formula & space group & case & theory & remark & result \\
\hline
HfSe$_2$ & R-3m & pressurized to 2 GPa & r²SCAN+D3(BJ) & - & min. optical phonon freq. at Γ (imag. as negative) 108.2 cm^-1 \\
In$_4$Se$_3$S & R3m & (0001) in-plane biaxial strain of +2%, no out-of-plane cell relaxation & r²SCAN+D3(BJ) & - & min. optical phonon freq. at Γ (imag. as negative) 16.87 cm^-1 \\
GeNb2O6 & Cc & W on Nb's site, site 4a at 0.33 0.26 0.02 & r²SCAN with HSE06 band edges & further charges may be stable & E$_{ZPL}$ (hole capture, initial charge 0) 1.99 eV; structural relaxation energy after a defect of charge 0 captures a hole 0.47 eV; mean phonon energy ħω for hole capture at q = 0 66 meV; Huang–Rhys factor S (lower bound, hole capture, q = 0) 7.1; classical barrier for nonradiative hole capture in charge state 0 1.24 eV; free-to-bound emission peak (radiative hole capture, initial q = 0) 1.52 eV \\
BaPdAuBi$_2$ & P2$_1$/m & - & r²SCAN+rVV10 & - & Ba 5p electron count per atom (filled states) 6.0; E$_F$-referenced center of mass of the occupied Ba 5p partial DOS -13.84 eV; Pd 4d electron count per atom (filled states) 9.4; E$_F$-referenced center of mass of the occupied Pd 4d partial DOS -2.82 eV; Au 5d electron count per atom (filled states) 9.7; E$_F$-referenced center of mass of the occupied Au 5d partial DOS -4.71 eV \\
beta-Ga$_2$O$_3$ & - & Ge–Hf defect pair (Ge$_{\mathrm{Ga}}$–Hf$_{\mathrm{Ga}}$) & HSE06 & at or just beyond a band edge in HSE06 & (2+/0) thermodynamic transition level above the valence band edge 4.21 eV; (2+/0) thermodynamic transition level below the conduction band edge -0.02 eV \\
KMn$_2$SnBr$_8$ & P-3 & - & r²SCAN+U+rVV10 & - & DOS effective mass m$_d$* of the conduction band 0.21 mₑ; effective conduction band density of states (300 K) 2.5e+18 per cm³; energy offset of the next same-spin conduction band 3.46 eV; separation between the spin-up and spin-down conduction band minima 2.93 eV; hole eff. mass 5.7 mₑ; valence band DOS mass 8.8 mₑ \\
InN & - & O substituting for N & HSE06 & further charges may be stable & (+/0) thermodynamic transition level above the valence band edge 0.67 eV; (+/0) thermodynamic transition level below the conduction band edge 0.00 eV \\
CdSnGeAsP & P1 & - & r2SCAN & - & imaginary part of the dielectric constant due to interband transitions at 0.5 eV 0.15; imaginary part of the dielectric constant due to interband transitions at 0.75 eV 3.0; imaginary part of the dielectric constant due to interband transitions at 1 eV 5.6; imaginary part of the dielectric constant due to interband transitions at 1.25 eV 7.1; imaginary part of the dielectric constant due to interband transitions at 1.5 eV 7.3; imaginary part of the dielectric constant due to interband transitions at 2 eV 15 \\
R-3m NaInS2(10-11) on C2/m Y2Si2O7(110) & - & - & r²SCAN+rVV10 & - & work per unit area to separate the interface into two free surfaces 0.686 J/m2; shortest distance across the interface 2.20 angstrom; interface dipole potential -0.694 eV \\
Ba2LuTaO6 & Fm-3m & - & MACE-MPA-0+D3(BJ) (machine-learned potential) & - & min. optical phonon freq. at Γ (imag. as negative) 28.98 cm^-1 \\
Hf$_3$AlN (021) on top of MgO (100) & - & - & r²SCAN+rVV10 & - & shortest distance across the interface 2.22 angstrom; interface dipole potential 2.53 eV \\
Rb$_2$Ni$_3$PdF$_{12}$ & R-3m & - & r²SCAN+U & - & modulus of the nickel nuclear quadrupole coupling e²Qq/h 30.0 MHz; highest ν$_{NQR}$(Ni) 15.1 MHz \\